- Ba₃BiRu₂O₉ in C2/c, monoclinic, (0 1 0) surface plane, outermost layer half a plane of Ba₂Bi₂, subsurface O: r2SCAN meta-GGA perpendicular relaxation of the outermost bismuth atoms away from the slab's central plane -0.10 Å, perpendicular relaxation of the outermost barium atoms away from the slab's central plane -0.31 Å
- Mn₂FeGe, (110) film, thickness ~8 Å, V replacing the outermost Mn atoms: PBEsol+DMFT maximum long-time d-shell magnetic moment in the paramagnetic phase 2.567 μ_B, largest instantaneous d-electron local moment 2.944 μ_B
- Nd₃Ni₁₃B₂ in P6/mmm, hexagonal: DFT-LDA formation energy from the elements -0.39 eV/atom
- Ca₂Bi₂O₂S₃ in C2/m, monoclinic: r2SCAN meta-GGA (remark: without LO-TO splitting) highest optical phonon frequency at Γ 556 cm⁻¹
- Na₂BeGeO₄ in P2₁/c, monoclinic, temperature: 300 K: r2SCAN meta-GGA lattice thermal conductivity κL 3.7 W m-1 K-1, isotopically pure lattice thermal conductivity 3.7 W m-1 K-1, lattice thermal conductivity at a grain size of 100 nm 2.9 W m-1 K-1, phonon thermal diffusivity Dph 1.4 mm²/s, volumetric specific heat at constant volume 2.63 MJ/(m³ K), specific-heat-weighted anharmonic phonon linewidth in percent of frequency 2.4
- MnAuSb2 in Pm: r2SCAN meta-GGA m(Mn) 4.10 μ_B
- SrMg₆Ag₆ in Immm, orthorhombic: r2SCAN meta-GGA Ag 4d electron count per atom (filled states) 9.9, normalized first moment of the occupied Ag 4d projected density of states about EF -5.13 eV
- Mg₂GePbP₄ in I4̄, tetragonal: SevenNet-0 (machine-learned potential) bulk modulus B0 50 GPa
- V₄SnN₂O in P6̄m2, hexagonal: HSE06 hybrid DFT density of states within about 0.2 eV of the Fermi energy 0.546 states/eV per atom
- CuAlZrS₄ in Imma, orthorhombic, holes: HSE06 + SOC peak relaxation-time-normalized power factor at room temperature 15 ×10¹⁰ W/(m K² s), peak relaxation-time-normalized power factor at 600 K 36 ×10¹⁰ W/(m K² s), peak relaxation-time-normalized power factor at 900 K 58 ×10¹⁰ W/(m K² s)
- ordered InTe₀.₅Se₀.₅ in P6̄m2, hexagonal, (0001) surface plane, outermost layer Te, subsurface In, from the bulk band edges: r²SCAN+rVV10 conduction band minimum below the vacuum level 4.69 eV
- Pt₂PbSn in P6̄m2, hexagonal: r2SCAN meta-GGA mean atomic volume 21.2 Å³/atom
- Sc₄RuRh₃ in I4/mmm, tetragonal: r2SCAN meta-GGA maximum ρλ over the transport axes 17.4 ×10⁻¹⁶ Ω m²
- Cs₂FeCrS₄ in Fddd, orthorhombic: r²SCAN+rVV10 hull distance 12 meV per atom, cohesion energy 3.98 eV/atom, ρ 3.60 g/cm^3
- TiMoSe₄ in P2/m, monoclinic: MVS calculated band-gap energy 0.00 eV
- ZrTaAg in P4/nmm, tetragonal: r2SCAN meta-GGA absorption cross section per unit volume of a small sphere in water from 400 to 700 nm 13 μm²/μm³, absorption cross section per unit volume of a small sphere in water from 700 to 1350 nm 5.3 μm²/μm³